Compound; Symmetry; System; Method; Remark; Result
Li10Ga2SeS7; P-1; middle pair; HSE06 hybrid DFT; -; closest separation of the Se atom pair 5.552 angstrom
Ta₂Mo₃; C2/m; -; MACE-MPA-0 (machine-learned potential); without LO-TO splitting; top zone-centre optical mode 219 cm⁻¹
Ta₂Cr₃Ga; R3̄m; -; r2SCAN meta-GGA; -; "ε″ (interband, 3 eV) 19; ε″ (interband, 5 eV) 10"
C₆H₉GdO₉; P2₁; -; r2SCAN+rVV10; -; "5d orbital population per Gd atom (occupied states) 1.1; centre of gravity of the occupied Gd 5d states with respect to the top of the valence band -3.83 eV; 4f orbital population per Gd atom (occupied states) 7.0; centre of gravity of the occupied Gd 4f states with respect to the top of the valence band -2.47 eV; 1s orbital population per H atom (occupied states) 0.5; centre of gravity of the occupied H 1s states with respect to the top of the valence band -4.93 eV"